First-principles data

PbZr3 (space group #139) / r²SCAN, harmonic / r2SCAN ratio of the top to the bottom of the first phonon gap (1 if gapless): 1 / vibrational zero-point energy at the r²SCAN level: 23.1 meV/atom / vibrational contribution to the entropy at 298 K using the r²SCAN functional: 159.6 J/(mol K)
VLiO2F2 (space group #109) / r²SCAN+rVV10, harmonic / r2SCAN ratio of the top to the bottom of the first phonon gap (1 if gapless): 1.18 / vibrational zero-point energy at the r²SCAN level: 71.3 meV/atom / vibrational contribution to the entropy at 298 K using the r²SCAN functional: 99.0 J/(mol K) / lattice specific heat at 298 K in the harmonic approximation (r2SCAN): 112.2 J/(mol K)
Rh2RbP2 (space group #139), element: Rh / r²SCAN, harmonic / r2SCAN ratio of the top to the bottom of the first phonon gap (1 if gapless): 1.33 / vibrational zero-point energy at the r²SCAN level: 38.8 meV/atom / vibrational contribution to the entropy at 298 K using the r²SCAN functional: 153.5 J/(mol K) / r2SCAN Rh-projected mean phonon frequency ⟨ω⟩: 183 1/cm / r²SCAN average force constant of rhodium: 250 N/m / square root of the one-axis MSD of rhodium atoms at 0 K calculated with the r²SCAN functional: 0.0348 angstrom
AgPtBa2 (space group #38) / r²SCAN, harmonic / r2SCAN ratio of the top to the bottom of the first phonon gap (1 if gapless): 1 / vibrational zero-point energy at the r²SCAN level: 12.9 meV/atom / vibrational contribution to the entropy at 298 K using the r²SCAN functional: 216.4 J/(mol K)
AlGeSbO6 (space group #149) / r²SCAN, harmonic / r2SCAN ratio of the top to the bottom of the first phonon gap (1 if gapless): 1.01 / vibrational zero-point energy at the r²SCAN level: 85.1 meV/atom / vibrational contribution to the entropy at 298 K using the r²SCAN functional: 115.2 J/(mol K)
Pt4Sr4GeP3 (space group #146) / r²SCAN, harmonic / r2SCAN ratio of the top to the bottom of the first phonon gap (1 if gapless): 1.08 / vibrational zero-point energy at the r²SCAN level: 29.3 meV/atom / vibrational contribution to the entropy at 298 K using the r²SCAN functional: 450 J/(mol K)
Mo2TiScC4 (space group #164), at: M / r²SCAN, harmonic / r2SCAN ratio of the top to the bottom of the first phonon gap (1 if gapless): 1.2 / vibrational zero-point energy at the r²SCAN level: 76.9 meV/atom / vibrational contribution to the entropy at 298 K using the r²SCAN functional: 120.8 J/(mol K) / ω_min(M) (r²SCAN, negative if imaginary): 171 1/cm
Al2AcLaO6 (space group #225) / r²SCAN, harmonic / r2SCAN ratio of the top to the bottom of the first phonon gap (1 if gapless): 1.02 / vibrational zero-point energy at the r²SCAN level: 67.8 meV/atom / vibrational contribution to the entropy at 298 K using the r²SCAN functional: 188 J/(mol K)